Computed values

Calculations on Co3La2Si in R-3m with DFT-r2SCAN yield an average Bader volume of La of 19.4 Å3, an average Bader volume of Co of 14.8 Å3 and an average Bader volume of Si of 16.4 Å3.

With r2SCAN+rVV10, we obtain for FeMnNiSe3 in P21/m an average Bader volume of Ni of 11.8 Å3, an average Bader volume of Mn of 11.3 Å3, an average Bader volume of Fe of 12.3 Å3 and an average Bader volume of Se of 27.7 Å3.

With r2SCAN+rVV10, we obtain for rutile-type calcium bromide in P42/mnm an average Bader volume of Ca of 13.8 Å3 and an average Bader volume of Br of 42.6 Å3.

With r2SCAN+U, we obtain for VMgBi2O6 in P21/c an average Bader volume of Bi of 16.9 Å3, an average Bader volume of Mg of 4.6 Å3, an average Bader volume of V of 6.8 Å3 and an average Bader volume of O of 12.6 Å3.

Calculations on IrScSi3 in I4mm with DFT-r2SCAN yield an average Bader volume of Sc of 11.7 Å3, an average Bader volume of Ir of 28.1 Å3 and an average Bader volume of Si of 13.7 Å3.

With DFT-r2SCAN, we obtain for Cd2Mg6Ba in P4/mmm an average Bader volume of Ba of 30.8 Å3, an average Bader volume of Mg of 19.3 Å3 and an average Bader volume of Cd of 44.9 Å3.

Calculations on MgPt6Bi in P4/mmm with DFT-r2SCAN yield an average Bader volume of Mg of 5.0 Å3, an average Bader volume of Pt of 18.2 Å3 and an average Bader volume of Bi of 16.4 Å3.

Calculations on Os7Yb4Ge6 in Im-3m with DFT-r2SCAN yield an average Bader volume of Yb of 13.2 Å3, an average Bader volume of Os of 19.3 Å3 and an average Bader volume of Ge of 15.9 Å3.

With DFT-r2SCAN, we obtain for In2AuCuPd2Zr2 in P-4m2 an average Bader volume of Zr of 14.0 Å3, an average Bader volume of Pd of 20.3 Å3, an average Bader volume of Cu of 16.0 Å3, an average Bader volume of Au of 22.3 Å3 and an average Bader volume of In of 18.0 Å3.

Calculations on NiLa2 in P-62m with DFT-r2SCAN yield an average Bader volume of La of 26.9 Å3 and an average Bader volume of Ni of 27.1 Å3.

Calculations on Sn2Ga2In3 in C2/m with DFT-r2SCAN yield an average Bader volume of In of 25.9 Å3, an average Bader volume of Ga of 20.9 Å3 and an average Bader volume of Sn of 27.4 Å3.

With DFT-r2SCAN, we obtain for MnW3Ta4 in P4/mmm an average Bader volume of Ta of 14.8 Å3, an average Bader volume of W of 18.7 Å3 and an average Bader volume of Mn of 14.5 Å3.

Calculations on Rh5HfSc2B2 in P4/mbm with DFT-r2SCAN yield an average Bader volume of Sc of 10.1 Å3, an average Bader volume of Hf of 12.6 Å3, an average Bader volume of Rh of 18.2 Å3 and an average Bader volume of B of 7.9 Å3.

With DFT-r2SCAN, we obtain for Ca2Pt6Ge in C2/m an average Bader volume of Ca of 12.3 Å3, an average Bader volume of Pt of 20.8 Å3 and an average Bader volume of Ge of 13.0 Å3.

Calculations on Zn4Au2AgCa in R-3m with DFT-r2SCAN yield an average Bader volume of Ca of 14.4 Å3, an average Bader volume of Ag of 18.3 Å3, an average Bader volume of Au of 26.1 Å3 and an average Bader volume of Zn of 15.4 Å3.

With DFT-r2SCAN, we obtain for YScAg4 in P4/mmm an average Bader volume of Y of 15.6 Å3, an average Bader volume of Sc of 11.6 Å3 and an average Bader volume of Ag of 23.0 Å3.